Calculated properties

When Ba₂FeSbO₆ (Fm3̄m) is calculated with r2SCAN+U, the conventional cell volume is 533.6 Å³ and the number of atoms in the cell is 40.
We ran r2SCAN+rVV10 on CsZn₄As₃ (P4/mmm) and found that its volume of the unit cell (Z = 1) is 181.9 Å³ and its volume per atom is 22.74 Å³.
We ran SevenNet-l3i5 (machine-learned potential) on CaAgAs (P6̄m2) and found that its cell volume is 71.21 Å³ and its number of formula units Z is 1.
When GeH3Br (Cmc21) is calculated with DFT-LDA, the unit cell volume is 298.8 Å³ and the number of atoms in the cell is 20.